First-principles data

KIrF6 (space group R-3m) / HSE06 (remark: another spin order may be lower) / magnetic moment 2.0 μB/formula unit
Mn2CoNiP2 (space group P21/m) / vdW-DF-cx (remark: another spin order may be lower) / total magnetic moment 5.02 μB/formula unit